Calculated properties

r2SCAN gives Ba₃In₇Sn₄ (space group C2/m) a Sn 5s orbital occupancy per atom of 1.4, a mean energy of the filled tin 5s states measured from the Fermi level of -7.34 eV, a Sn 5p orbital occupancy per atom of 2.9 and a mean energy of the filled tin 5p states measured from the Fermi level of -2.78 eV.